Simulation summary

formula, space group, case, theory, remark, result
tetragonal Cu₂PSe₄, "I-42m, #121", -, DFT (r2SCAN), -, elastic constant (C11) 48.2 GPa; elastic constant (C12) 31.6 GPa; elastic constant (C13) 40.4 GPa; elastic constant (C33) 59.7 GPa; elastic constant (C44) 22.4 GPa; elastic constant (C66) 20.7 GPa
CaMg3SiN4, I41/a, "Mn on Mg's site, site 16f at 0.02 0.09 0.06, in the growth that favours it most", r²SCAN with HSE06 band edges, -, formation energy with Fermi level at valence band top (charge +3) -2.64 eV; formation energy with Fermi level at valence band top (charge +2) -2.27 eV; formation energy with Fermi level at valence band top (charge -1) 3.71 eV; formation energy with Fermi level at valence band top (charge -2) 7.73 eV
monoclinic BeZn₃Se₄, "Pm, #6", -, hybrid DFT (HSE06), doubtful: it includes the strain energy of another functional's geometry, formation energy -0.86 eV/atom
rhombohedral K₃CeU₃Te₈, "R-3m, #166", -, r²SCAN+rVV10, -, site moments (Ce) 1.03 μB; site moments (U) 2.58 μB
cubic Cs₃NaTe, "Pm-3m, #221", -, DFT (PBEsol), doubtful, mean electronic relative permittivity 7.887; long-wavelength refractive index (mean over directions) 2.808
orthorhombic NbW₂Si₆, "C222, #21", -, DFT (r2SCAN), -, shear modulus 168 GPa; Young's modulus 401 GPa; Poisson ratio 0.19; density 8.47 g/cm³; hydrostatic bulk modulus 217 GPa; universal anisotropy index 0.03
Hf₃₃.₆Sc₃.₃O₄₄.₈N₁₈.₃ glass, -, -, r²SCAN+rVV10, a learned potential made the glass, harmonic heat capacity (500 K) 0.312 J/(g K); harmonic heat capacity (600 K) 0.323 J/(g K)
rhombohedral Ba₂BiAlO₆, "R-3m, #166", -, DFT (r2SCAN), -, energy above hull 54 meV/atom; cohesive energy 5.12 eV/atom; density 7.08 g/cm³; formation energy with spin-orbit coupling -2.375 eV/atom
rhombohedral CaAl₂S₄, "R-3m, #166", -, r²SCAN+rVV10, -, bulk modulus 41 GPa
monoclinic MnPS₄, "C2/m, #12", temperature: 300 K, r²SCAN+rVV10, "metallic, and in good metals electrons carry most of the heat; the lattice part leaves out scattering by electrons, so may be too high", lattice thermal conductivity 21 W/(m K); isotopically pure lattice thermal conductivity 21 W/(m K); lattice thermal conductivity in 100 nm grains 13 W/(m K); lattice thermal diffusivity 10 mm²/s; isochoric heat capacity 2.00 MJ/(m³ K); heat capacity weighted anharmonic linewidth percent of frequency 1.2
Cs3Hg2Br5Cl2, I4/mmm, -, r²SCAN+rVV10, -, field gradient Vzz (Cl) 11.0 ×10²¹ V/m²; field gradient's asymmetry (Cl) 0.00; quadrupole coupling size (Cl) 21.8 MHz; highest NQR line (Cl) 10.9 MHz
monoclinic Al₄Ta₃NbO₁₆, "C2, #5", -, HSE06+BSE, -, binding energy of the lowest direct exciton 0.798 eV; refractive index at 589 nm with excitons 2.230
monoclinic Ba₅Bi₂O₂, "C2/m, #12", -, HSE06 + SOC, -, "undoped conductivity over relaxation time (best conducting, 600 K) 0.00022 ×10¹⁸ per Ω m s; undoped conductivity over relaxation time (best conducting, 900 K) 0.014 ×10¹⁸ per Ω m s; undoped conductivity over relaxation time (second, 600 K) 0.00014 ×10¹⁸ per Ω m s; undoped conductivity over relaxation time (second, 900 K) 0.010 ×10¹⁸ per Ω m s; undoped conductivity over relaxation time (third, 600 K) 5.8e-05 ×10¹⁸ per Ω m s; undoped conductivity over relaxation time (third, 900 K) 0.0042 ×10¹⁸ per Ω m s"
hexagonal W₃MoS₈, "P-6m2, #187", "S vacancy (V_S), Wyckoff position 2h (1/3, 2/3, 0.44), at the chemical potential limit that most favours the defect", r²SCAN+rVV10 with HSE06 band edges, -, formation energy with Fermi level in mid gap 1.69 eV
KLi2P, Pmmn, -, hybrid DFT (HSE06), -, theoretical least direct gap 1.75 eV
orthorhombic SnF₄, "Cmmm, #65", -, r²SCAN+rVV10, -, nearest neighbours (Sn–F) 1.90 Å
monoclinic Ba₂Ni₂TeIO₁₂, "C2, #5", -, r²SCAN+U, -, net magnetic moment 0.17 μB/atom
tetragonal MgCdSi₂P₄, "I-4, #82", -, DFT (r2SCAN), signs depend on the cell's orientation, Pockels coefficient (r41) -2.94 pm/V; Pockels coefficient (r63) -2.90 pm/V; Pockels coefficient (r13) -0.24 pm/V; Pockels coefficient (r51) -0.19 pm/V
triclinic Cu₃TiCl₂F₆, "P-1, #2", -, r²SCAN+U, -, "electrons per atom (filled shells, Cu 3d) 9.6; band centre from the valence band top (filled shells, Cu 3d) -2.73 eV; electrons per atom (filled shells, Ti 3d) 1.7; band centre from the valence band top (filled shells, Ti 3d) -6.26 eV; electrons per atom (filled shells, Cl 3p) 5.5; band centre from the valence band top (filled shells, Cl 3p) -3.47 eV"
SrMnGe, P4/nmm, -, DFT (r2SCAN), -, Curie Weiss temperature -1440 K
CdSn3TeSSe2, Amm2, on the lattice of CdZn3TeSSe2, DFT (r2SCAN), -, lowest optical phonon at the zone centre (negative if imaginary) -85.86 cm⁻¹
orthorhombic K₂PdI₂Br₂, "Pmm2, #25", -, r²SCAN+rVV10, -, electron mass (along b) 0.44 m_e; electron mass (along c) 0.48 m_e; electron mass (along a) 4.8 m_e
rhombohedral Li₅Tl₂, "R-3m, #166", -, PBEsol + SOC, -, superconducting gap 0.14 meV; London penetration depth 47 nm; coherence length 700 nm; Sommerfeld coefficient with phonon enhancement 8.6 mJ/(K² mol of formula units); states of both spins at Fermi level 0.33 per eV per atom; plasma energy 5.2 eV
triclinic YVS₄, "P-1, #2", P = 3 GPa, HSE06+D3, -, volume 22.1 Å³/atom